Computed values

According to r²SCAN, the Mg 2p core level of byströmite (MgSb₂O₆) (reference: magnesium, in space group 194) has an electron binding energy with the valence band edge Ev taken as zero of 47.75 eV, a core-level ΔEb of -1.75 eV, an initial-state contribution to the core-level shift of -4.00 eV and a final-state part of the XPS binding energy shift of 2.25 eV.

At the r²SCAN+rVV10 level, TmAlS₃ (Ama2) shows an effective mass of electrons in the layer plane of 0.45 m0, an electron DOS mass mde of 0.99 m0, an effective density of states in the conduction band at 300 K of 2.5e+19 cm^-3, a gap to the next-higher conduction band of 0.09 eV, a hole mass of 1.8 m0 and a hole mass mh along the layers of 3.5 m0.

At the r²SCAN+rVV10 with HSE06 band edges level, Bi₂SiO₅(100) on top of LaInO₃(110) shows a valence-band edge of the film above that of the substrate of 0.485 eV and a conduction-band edge of the film above that of the substrate of -0.127 eV.

At the r²SCAN+U level, Ra₂NiPoO₆ (R3̄m) shows a calculated lowest direct bandgap of 1.17 eV and a calculated SOC-corrected band gap of 1.20 eV.

According to r²SCAN, CaNi3Zn2 (P6/mmm) has an unscreened Drude plasma energy of 4.85 eV, a lowest unscreened intraband plasma energy over electric-field directions of 3.29 eV, a lowest volume plasmon energy Ep of 7.35 eV, a plasmonic quality factor −ε1/ε2 at 633 nm of 0.69, an opaque-surface solar absorptance α_sol of 37 % and a daylight transmittance of a 10 nm film of 37 %.

According to r²SCAN, SrFeCoSi2 (I-4m2) has a lowest q = 0 optical phonon frequency ν_opt (minus sign if imaginary) of 150.7 cm^-1.

At the r²SCAN level, Sc₂Zn₁₆Ga (R3m) shows an ε1 at 633 nm of 3.0 and an Im(ε) at 633 nm of 30.

At the r²SCAN+rVV10 level, BaLaAgSe₂S (Cmcm) (600 K) shows a lattice heat conductivity of 0.99 W/m·K, a phonon thermal conductivity of the isotopically pure crystal of 0.99 W/m·K, a polycrystalline lattice thermal conductivity (100 nm grain size) of 0.82 W/m·K, a lattice thermal diffusivity of 0.66 mm²/s, a volumetric heat capacity at constant volume of 1.50 MJ/(m³ K) and an anharmonic phonon line width in % of frequency (heat-capacity-weighted average) of 4.8.

At the r²SCAN+rVV10 level, BiScS₂ (P3m1) shows a dNN(Sc–S) of 2.52 Å and a dNN(Bi–S) of 2.60 Å.

According to r²SCAN+U+rVV10 shifted to the HSE06 gap, CsTl₂MoCl₈ (P2/m) has a refractive index n along [010] at λ = 589 nm of 1.54, a RI at 589 nm (close to the ab-plane normal) of 1.60 and a RI at 589 nm (vibration direction 5° from a) of 2.30.

At the r²SCAN level, WSi (P4/nmm) shows a spin polarization of the current (negative for minority spin) of 0.00 %, an ωp,min over all directions of 3.40 eV, a max. eigenvalue of the ωp tensor of 3.44 eV, a resistivity × mean free path (ρλ) of 25.9 10⁻¹⁶ Ω m², a ρλ figure of merit along the optimum axis of 25.3 10⁻¹⁶ Ω m² and a resistivity × electron MFP, worst axis of 26.2 10⁻¹⁶ Ω m².

At the r²SCAN+U level, ZnNi2TeO6 (Pnnm) shows an elastic constant C11 of 297 GPa, an elastic constant C12 of 134 GPa, an elastic constant C13 of 111 GPa, an elastic constant C22 of 326 GPa, an elastic constant C23 of 104 GPa and an elastic constant C33 of 226 GPa.

According to r²SCAN+rVV10 with HSE06 band edges, 1L WS₂ on an Al(100) electrode (remark: this method failed a lab check: a barrier's change between two contacts, against spectra) has a Schottky barrier height for electrons of 0.643 eV and a Schottky barrier height for holes of 1.423 eV.

At the r²SCAN level, amorphous In75Zn25 oxide (remark: a learned potential made the glass) shows a low-frequency dielectric constant of 15.712.

According to RPA@r²SCAN, HRhO2 (Pmn21) has a formation enthalpy of -0.86 eV/atom.

At the r²SCAN+rVV10 with HSE06 band edges level, a sulfur self-interstitial in CdI2-type HfS₂ (at the defect's most favorable μ limit) shows a defect formation energy E^f for a mid-gap Fermi level of 1.64 eV.

According to LDA, MoPd₂Ir (Cmcm) has an electronic DOS in a window of about ±0.4 eV centered on the Fermi energy of 0.810 states/eV per atom and a mixing enthalpy with respect to P63/mmc MoIr₃ and P63/mmc MoPd₃ of 46.78 meV atom⁻¹.

At the r²SCAN+rVV10 level, TiN(100)/OsP₂(101) (remark: this method failed a lab check: work of separation) shows a work of separation of 1.79 J m⁻².

At the r²SCAN level, TiSiSe (P4/nmm) shows a bulk elastic modulus of 52 GPa.

At the r²SCAN level, SrIrF₆ (Fm3̄m) shows an E_hull of 47 meV atom⁻¹, an atomisation energy per atom of 4.41 eV/atom, a ρ_calc of 4.00 g/cm^3 and a spin-orbit-corrected formation energy per atom of -2.666 eV/atom.

According to GGA-PBEsol, In₃AlP₂N₂ (Cmm2) has a formation enthalpy of -0.15 eV/atom.

According to GGA-PBEsol, silicon incorporated on the arsenic sublattice in BaPt₂As₂ (I4/mmm) (1 out of 10) has a substitution energy E_sub of -0.19 eV.

According to r²SCAN, the (010) face of K₂VCl₃F (Immm) (4.9 Å slab) (remark: not the ground state) has a maximum atom-resolved spin moment of 2.385 μB.

At the r²SCAN level, K3Cu2O4 (Cmcm) shows an antiferromagnetic-to-paramagnetic transition temperature of 10 K, a mean-field transition temperature TMF of 34 K, a Weiss constant θ of -35 K, a magnon bandwidth of 17 meV and a maximum magnon velocity of 13 km s⁻¹.

At the r²SCAN with HSE06 band edges level, C on O's site in Rb2Cd(SeO3)2 (R-3m) (in the growth that favours it most) (remark: further charges may be stable) shows a defect formation energy E^f for a mid-gap Fermi level of 1.89 eV.

According to r²SCAN, L12 VPd₃ has a phonon cut-off frequency ν_max of 247 cm^-1, an average phonon frequency ⟨ω⟩ of 149 cm^-1, a Debye temperature from the mean phonon frequency of 286 K, a max. phononic bandgap width of 0 cm^-1, a zero-point energy of 27.8 meV atom⁻¹ and a specific heat at constant volume at 298 K of 0.257 kJ/(kg K).

According to r²SCAN+rVV10, YbIn2Se4 (Cccm) has a mean phonon frequency ⟨ω⟩ for Yb atoms of 62 cm^-1, a mean phonon frequency ⟨ω⟩ for In atoms of 120 cm^-1 and a mean phonon frequency ⟨ω⟩ for Se atoms of 133 cm^-1.

At the r²SCAN+rVV10 level, Ni₅PdTe₁₂ (C2/m) shows a total DOS at the Fermi energy calculated with SOC of 0.46 per eV per atom.

According to r²SCAN, Ba₂ScAsO₆ (Fm3̄m) has a phonon cut-off frequency ν_max of 716 cm^-1, an average phonon frequency ⟨ω⟩ of 325 cm^-1, a Debye temperature from the mean phonon frequency of 624 K, a max. phononic bandgap width of 93 cm^-1, a zero-point energy of 60.5 meV atom⁻¹ and a specific heat at constant volume at 298 K of 0.406 kJ/(kg K).

According to r²SCAN with HSE06 band edges, tantalum in an interstitial position in Si₂ON₂ (Cmc2₁) (remark: further charges may be stable) has a transition level ε(4+/3+) measured from the VBM of 0.25 eV, a transition level ε(4+/3+) measured down from the CBM of 6.36 eV, a transition level ε(3+/2+) measured from the VBM of 2.05 eV and a transition level ε(3+/2+) measured down from the CBM of 4.55 eV.

According to r²SCAN+rVV10, ZnSe(100)/tetragonal ZrO₂(001) has a work of separation of 0.453 J m⁻², a shortest interatomic distance across the interface of 2.02 Å and an interfacial dipole energy of 0.726 eV.

According to LDA, KNa₂Sc₃Se₆ (Cm) has a formation enthalpy of -1.64 eV/atom.